DFT results

At the PET-OMat-S (machine-learned potential) level, SnSrBa (P4/nmm) shows a minimum optical phonon frequency ω_min at the Γ point (imaginary modes negative) of 40.03 1/cm. At the Stillinger-Weber (force field) level, Zn2HgCd3Te6 (P3m1) shows a minimum optical phonon frequency ω_min at the Γ point (imaginary modes negative) of 21.80 1/cm. In the lab, unstrained SiC (phase not stated) shows a size of the birefringence of 0.043 (single crystal, at 589 nm). In the lab, unstrained SiC (α) shows an electronic permittivity of 6.7 (from n squared). In the lab, unstrained SiC (α, P63mc) shows a refractive index of 2.68. At the r²SCAN level, 33R-SiC (biaxially strained by +1.5% in the (0001) plane) shows a minimum optical phonon frequency ω_min at the Γ point (imaginary modes negative) of 85.90 1/cm, a direction-averaged optical dielectric constant of 6.681, an isotropically averaged refractive index n(λ → ∞) of 2.585 and a linear birefringence (e-ray index minus o-ray index) of 0.015. At the GGA-PBEsol level, Al3CuRhPt (Pmm2) shows a minimum optical phonon frequency ω_min at the Γ point (imaginary modes negative) of 94.31 1/cm, an electron-phonon coupling parameter of 0.421 and an average distance an electron travels between collisions at 300 K of 6.789 nm. At the PET-OMat-S (machine-learned potential) level, HgCdZn6Se8 (P-42m) shows a minimum optical phonon frequency ω_min at the Γ point (imaginary modes negative) of 36.42 1/cm. At the PET-OMAD-S+D3(BJ) (machine-learned potential) level, K4HCl2Br (P2/m) shows a minimum optical phonon frequency ω_min at the Γ point (imaginary modes negative) of 47.13 1/cm. At the SevenNet-l3i5 (machine-learned potential) level, YAcRb2S4 (P2/m) shows a minimum optical phonon frequency ω_min at the Γ point (imaginary modes negative) of 54.36 1/cm. At the r2SCAN+D3(BJ)-ATM level, IrCsTe2 (R-3m) shows a minimum optical phonon frequency ω_min at the Γ point (imaginary modes negative) of 52.18 1/cm.